Calculated properties

CoInTaS3 (P21/m) by r2SCAN with spin–orbit coupling -> Co orbital moment for magnetization along the b axis 0.064 μB
VPd2Au (Cmcm) by r2SCAN with spin–orbit coupling -> Pd orbital magnetic moment (spin quantization axis along a) 0.002 μB, Pd orbital moment for magnetization along the b axis 0.011 μB
Co2RhPd (P4/mmm) by r2SCAN with spin–orbit coupling -> mL(Co) with spins along the c direction 0.084 μB, Co orbital magnetic moment (spin quantization axis along a) 0.082 μB
V₅Co (Cmmm, #65) by r2SCAN with spin–orbit coupling -> mL(Co) with spins along the c direction 0.037 μB
WMnB (Pnma) by r2SCAN with spin–orbit coupling -> Mn orbital moment for magnetization along the b axis 0.061 μB, mL(W) with spins along the c direction -0.001 μB, mL(Mn) with spins along the c direction 0.056 μB
Y₂CoCu₃Ga₄ (P-4m2, #115) by r2SCAN with spin–orbit coupling -> mL(Co) with spins along the c direction 0.068 μB, Co orbital magnetic moment (spin quantization axis along a) 0.071 μB
BaCoZnP (P4/nmm, #129) by r2SCAN with spin–orbit coupling -> mL(Co) with spins along the c direction 0.005 μB
Mg2CrSbO6 (P21/m) by r2SCAN with spin–orbit coupling -> Cr orbital moment for magnetization along the b axis -0.029 μB
NbFeRuPt (Pmmm) by r2SCAN with spin–orbit coupling -> Pt orbital moment for magnetization along the b axis 0.013 μB
VNi₁₄Sb (P4/mmm, #123) by r2SCAN with spin–orbit coupling -> mL(V) with spins along the c direction -0.016 μB, V orbital magnetic moment (spin quantization axis along a) -0.008 μB
NiRhPt2 (Cmmm) by r2SCAN with spin–orbit coupling -> Pt orbital magnetic moment (spin quantization axis along a) 0.049 μB
kanonaite (MnAlSiO₅) by r2SCAN with spin–orbit coupling -> Mn orbital magnetic moment (spin quantization axis along a) -0.017 μB
Y₂Ru₃Al (R-3m, #166) by r2SCAN with spin–orbit coupling -> mL(Y) with spins along the c direction -0.002 μB
CrNi₅Rh₂ (I4/mmm, #139) by r2SCAN with spin–orbit coupling -> Rh orbital magnetic moment (spin quantization axis along a) 0.050 μB
Cs₂AgVCl₆ (C2/m, #12) by r2SCAN with spin–orbit coupling -> V orbital moment for magnetization along the b axis -0.043 μB
CrMnRu₂ (Amm2, #38) by r2SCAN with spin–orbit coupling -> orbital moment μL of Mn for spins parallel to [0 1 −0.06] 0.027 μB
NaRhTeO6 (P-31c) by r2SCAN with spin–orbit coupling -> mL(Rh) with spins along the c direction 0.046 μB, mL(O) with spins along the c direction 0.004 μB, m_orb(Rh) for M ∥ [1 −1 0] 0.094 μB, m_orb(O) for M ∥ [1 −1 0] 0.005 μB
NiRhAu2 (P4mm) by r2SCAN with spin–orbit coupling -> mL(Ni) with spins along the c direction 0.060 μB, Ni orbital magnetic moment (spin quantization axis along a) 0.048 μB
Sc6Co5Ni (Cmmm) by r2SCAN with spin–orbit coupling -> Ni orbital magnetic moment (spin quantization axis along a) 0.028 μB
SrZrNi₁₀ (Pmmm, #47) by r2SCAN with spin–orbit coupling -> Zr orbital magnetic moment (spin quantization axis along a) -0.004 μB
Zr6CoZn (I4/mmm) by r2SCAN with spin–orbit coupling -> mL(Co) with spins along the c direction 0.059 μB, Co orbital magnetic moment (spin quantization axis along a) 0.061 μB
InGeIrO₆ (P-31c, #163) by r2SCAN with spin–orbit coupling -> mL(Ir) with spins along the c direction 0.149 μB, m_orb(Ir) for M ∥ [1 −1 0] 0.252 μB
LaFeC₂ (P4₁, #76) by r2SCAN with spin–orbit coupling -> mL(Fe) with spins along the c direction 0.042 μB, Fe orbital magnetic moment (spin quantization axis along a) 0.035 μB
Nb2CoZn3 (P63/mmc) by r2SCAN with spin–orbit coupling -> mL(Co) with spins along the c direction 0.081 μB, Nb orbital magnetic moment (spin quantization axis along a) -0.002 μB, Co orbital magnetic moment (spin quantization axis along a) 0.075 μB
NbCoAuZn (P4mm, #99) by r2SCAN with spin–orbit coupling -> mL(Co) with spins along the c direction 0.058 μB, Co orbital magnetic moment (spin quantization axis along a) 0.060 μB
ScFe₄In (F-43m, #216) by r2SCAN with spin–orbit coupling -> Sc orbital magnetic moment (spin quantization axis along a) -0.006 μB, Fe orbital magnetic moment (spin quantization axis along a) 0.041 μB
MnFe₂Co (I4/mmm, #139) by r2SCAN with spin–orbit coupling -> mL(Co) with spins along the c direction 0.061 μB, Co orbital magnetic moment (spin quantization axis along a) 0.058 μB
Hf₄Fe₂In₅ (P2/m, #10) by r2SCAN with spin–orbit coupling -> orbital moment μL of Fe for spins parallel to [1 0 −0.40] 0.054 μB
NiRh₃Pt (C2/m, #12) by r2SCAN with spin–orbit coupling -> Ni orbital moment for magnetization along the b axis 0.051 μB
VPd₂Pt₄ (C2/m, #12) by r2SCAN with spin–orbit coupling -> V orbital moment for magnetization along the b axis 0.034 μB
Ni5Pd2 (Ibam) by r2SCAN with spin–orbit coupling -> mL(Pd) with spins along the c direction 0.024 μB
SrCu₂F₁₁ (I4/mcm, #140) by r2SCAN with spin–orbit coupling -> mL(Cu) with spins along the c direction 0.032 μB, Cu orbital magnetic moment (spin quantization axis along a) 0.018 μB